DFT results

When tetragonal SrGaP (P4/nmm, tetragonal) is calculated with r2SCAN+rVV10, the near-Fermi-level density of states (DOS, window half-width ≈ 0.2 eV) is 0.173 states/eV per atom.
When hexagonal Ba2NiCuP2 (P-6m2, hexagonal) is calculated with r2SCAN meta-GGA, the interband contribution to ε2 at 0.5 eV is 17, the interband contribution to ε2 at 0.75 eV is 29, the interband contribution to ε2 at 1 eV is 4.7, the interband contribution to ε2 at 1.25 eV is 5.4, the interband contribution to ε2 at 1.5 eV is 8.2 and the interband contribution to ε2 at 2 eV is 8.1.
When Cs2Hg2CrBr4 (I4/mmm) is calculated with HSE06 hybrid DFT, the calculated band gap is 2.22 eV.
When holes in SnGeTe2 (R3m) is calculated with HSE06 with spin–orbit coupling, the 600 K Seebeck coefficient when doped to 1e+18 carriers per cubic centimeter is -80 μV/K, the 600 K Seebeck coefficient when doped to 1e+19 carriers per cubic centimeter is -25 μV/K and the 600 K Seebeck coefficient when doped to 1e+20 carriers per cubic centimeter is 99 μV/K.
When rhombohedral ScAlPAs (R3m, rhombohedral) (under biaxial strain of +1% in the (11-20) plane) is calculated with HSE06 hybrid DFT, the calculated lowest direct bandgap is 2.142 eV.
When YMg14Bi (Amm2) is calculated with r2SCAN meta-GGA, the heat of formation is -0.05 eV atom⁻¹.
When orthorhombic molybdenum trioxide is calculated with rev-vdW-DF2, the heat of formation is -2.02 eV atom⁻¹. In the lab, it shows a formation enthalpy of -745.2 kJ/mol (molybdite, 298.15 K).
When a-(Ta2O5)0.508(ZrO2)0.413(Al2O3)0.079 is calculated with r2SCAN+rVV10 (remark: a learned potential made the glass), the mass density is 6.914 g/cc, the Young's modulus of elasticity is 105.237 GPa, the avg. CN of cations is 5.762, the average bond length is 2.003 Å and the formation energy is -3.184 eV atom⁻¹.
When NbPd2Al (P4/mmm) is calculated with HSE06 hybrid DFT, the calculated band gap is 0.00 eV.
When a Hf dopant on a Si site complexed with the F interstitial in quartz (silica) (P3_221, trigonal) is calculated with HSE06 hybrid DFT (remark: Hf_Si–F_i can rearrange into a lower defect; shallow levels aren't counted), the most negative stable charge state is -1 e.
We ran r2SCAN meta-GGA on tetragonal Sr2CoSe4 (P4/nmm, tetragonal) and found that its heat of formation is -1.29 eV atom⁻¹.
We ran r2SCAN meta-GGA on K3Li2CdF9 (P-3m1) and found that its mean atomic volume is 13.5 Å³/atom.
When C14H7N4O12Rb (P-1) is calculated with r2SCAN+rVV10, the elastic constant C44 is 5.9 GPa, the elastic constant C55 is 6.1 GPa, the elastic constant C66 is 6.0 GPa, the elastic constant C14 is 0.0 GPa, the elastic constant C15 is 1.6 GPa and the elastic constant C16 is -1.4 GPa.
We ran r2SCAN with HSE06 band edges on a Dy dopant on a Zr site in triclinic ordered Hf0.75Zr0.25O2 (P-1, triclinic) (at the chemical potential limit most favorable to the defect) and found that its formation energy for EF in the middle of the band gap is -0.10 eV.
When half-Heusler TiPdSn (F-43m) is calculated with HSE06 hybrid DFT, the calculated band gap is 0.73 eV.
When the AlxGa1−xN (x = 0.1875)/AlxGa1−xN (x = 0.0625) heterojunction on a (0001) Al0.1875Ga0.8125N substrate is calculated with HSE06 with spin–orbit coupling, the conduction band offset of Al0.0625Ga0.9375N with respect to Al0.1875Ga0.8125N is -0.135 eV, the calculated bandgap of Al0.1875Ga0.8125N is 3.60 eV and the calculated bandgap of Al0.0625Ga0.9375N is 3.37 eV.
We ran r2SCAN meta-GGA on Ir-193 Moessbauer spectrometry of monoclinic La8IrSn2 (C2/m, monoclinic) and found that its δIS (Ir, rel. to Ir metal) is 2.66 mm/s.
We ran r2SCAN+rVV10 on monoclinic C6H4Cl2N2NiO (P2/c, monoclinic) and found that its phonon free energy Fph(50 K) is 167 meV per atom, its phonon free energy Fph(100 K) is 166 meV per atom, its phonon free energy Fph(200 K) is 160 meV per atom, its phonon free energy Fph(298 K) is 148 meV per atom, its phonon free energy Fph(600 K) is 91 meV per atom and its phonon free energy Fph(1000 K) is -26 meV per atom.
When hausmannite (manganese(II,III) oxide) is calculated with r2SCAN+U and HSE06, the highest polar longitudinal optical phonon frequency is 705 cm⁻¹.
When Ca6SnO8 (Fm-3m) (at 300 K) is calculated with r2SCAN meta-GGA, the median mean free path Λ of thermal energy carriers is 57 nm, the thermal-conductivity-weighted median phonon group velocity is 4.0 km/s and the median lifetime of the phonons responsible for heat conduction is 13 ps.
We ran GGA-PBEsol on monoclinic Nd2MnIr2 (C2/m, monoclinic) and found that its heat of formation is -0.45 eV atom⁻¹.
When orthorhombic YSeI (Pmmn, orthorhombic) is calculated with rVV10, the lowest zone-centre optic mode frequency (negative when imaginary) is 39.38 cm⁻¹.
When antisite K on the Li sublattice in rhombohedral K2LiAlH6 (R-3m, rhombohedral) (chemical potentials set by the host's decomposition products) is calculated with r2SCAN with HSE06 band edges, the defect formation energy at the valence band maximum (q = +2) is -0.34 eV, the defect formation energy at the valence band maximum (q = 0) is 1.36 eV and the defect formation energy at the valence band maximum (q = -1) is 5.94 eV.
We ran r2SCAN+rVV10 on TaV2Se2S4 (P3m1) and found that its N(EF) including spin-orbit coupling is 0.26 per eV per atom.